Simulation summary

Task: estimate the r2SCAN + SOC result for negative charge carriers (e⁻) in TaSbO$_{5}$ (No. 15).
Answer: Seebeck coefficient at 900 K (doping 1e+18 per cm³) -673 μV/K, Seebeck coefficient at 900 K (doping 1e+19 per cm³) -475 μV/K, Seebeck coefficient at 900 K (doping 1e+20 per cm³) -282 μV/K and Seebeck coefficient at 900 K (doping 1e+21 per cm³) -120 μV/K

Q: What does r²SCAN give for Hf$_{2}$Ti$_{2}$C$_{3}$ (No. 12)?
A: The electrons per atom (filled shells, Hf 5d) is 2.9, the electrons per atom (filled shells, Ti 3d) is 2.7, the band centre from the Fermi level (filled shells, Ti 3d) is -2.44 eV, the electrons per atom (filled shells, C 2p) is 3.4 and the band centre from the Fermi level (filled shells, C 2p) is -3.22 eV.

In the lab, CoCr2O4 (Fd-3m) shows a = 8.329 Å.
Task: estimate the PBE+D3 result for spinel CoCr$_{2}$O$_{4}$ (remark: D3 may have made this false).
Answer: lattice constant a 8.291 Å

Q: What does r2SCAN with HSE06 band edges give for F on the O site (F$_{O}$) in YP$_{5}$O$_{14}$ (No. 15) (on the 8f position with (x, y, z) = (0.08, 0.07, 0.09))?
A: The transition level above valence band (+1/-1) is 4.34 eV and the transition level below conduction band (+1/-1) is 3.16 eV.

Task: estimate the G0W0 and the Wannier-Mott model, for the lowest exciton, which may be dark or indirect result for KSi$_{2}$P$_{3}$ (No. 15) (r2SCAN-optimized structure) (remark: estimated for the indirect exciton, with the direct one at 1.98 eV, and with the binding by the Wannier–Mott model).
Answer: calculated optical gap 1.88 eV

Task: estimate the HSE06 result for PdInTiTe3 (P21/m).
Answer: calculated band gap 0.00 eV

Q: What does r²SCAN give for TbCu4Al8 (I4/mmm)?
A: The absorption of a small sphere in water (400 to 700 nm) is 9.0 μm²/μm³ and the absorption of a small sphere in water (700 to 1350 nm) is 3.4 μm²/μm³.

Task: estimate the r2SCAN with HSE06 band edges result for H at an interstitial site (H$_{i}$) in Sc$_{2}$(SeO$_{3}$)$_{2}$(SeO$_{4}$) (No. 14) (in equilibrium with the competing phases the host would decompose into).
Answer: formation energy with Fermi level at valence band top (charge +1) -1.59 eV, formation energy with Fermi level at valence band top (charge 0) 2.13 eV and formation energy with Fermi level at valence band top (charge -1) 4.64 eV

Q: What does r2SCAN+rVV10 give for Al$_{2}$SnTe (No. 122)?
A: The mean phonon frequency (Al) is 256 cm-1, the mean phonon frequency (Sn) is 117 cm-1 and the mean phonon frequency (Te) is 103 cm-1.

Q: What does r²SCAN give for ZrZnIn (No. 65)?
A: The field gradient Vzz (Zr) is 4.39 ×10²¹ V/m², the field gradient's asymmetry (Zr) is 0.91, the quadrupole coupling size (Zr) is 18.7 MHz, the highest NQR line (Zr) is 5.02 MHz, the field gradient Vzz (In) is 12.5 ×10²¹ V/m² and the field gradient's asymmetry (In) is 0.91.

Q: What does r²SCAN give for Rb2Cd3O4 (C2/c)?
A: The formation energy is -1.25 eV per atom.

Q: What does r²SCAN give for Ca$_{2}$Zn$_{3}$Al (No. 69)?
A: The mean Bader charge (Ca) is 1.36 e, the mean Bader charge (Zn) is -0.85 e and the mean Bader charge (Al) is -0.18 e.

Q: What does r²SCAN give for the (101) surface of Gd2BiO2 (I4/mmm) (ending in Gd over O)?
A: The tensile surface stress averaged over directions is -0.3 N/m.

Task: estimate the r2SCAN+rVV10 result for B2 HoRh (111)/hcp Er (0001).
Answer: work of separation 3.51 J/m², shortest distance across 2.55 Å and contact potential 0.60 eV

Task: estimate the r²SCAN result for SbAl$_{3}$N$_{4}$ (No. 8).
Answer: density 3.737 g/cm³, mean distance to the nearest neighbour 1.839 Å, lattice constant a 10.82 Å, lattice constant b 3.142 Å, lattice constant c 7.337 Å and β of the conventional cell 112.8 °

Q: What does r2SCAN + SOC give for electrons in Hg2P2O7·2H2O (P-1)?
A: The Seebeck coefficient at 900 K (doping 1e+18 per cm³) is -553 μV/K, the Seebeck coefficient at 900 K (doping 1e+19 per cm³) is -356 μV/K and the Seebeck coefficient at 900 K (doping 1e+20 per cm³) is -171 μV/K.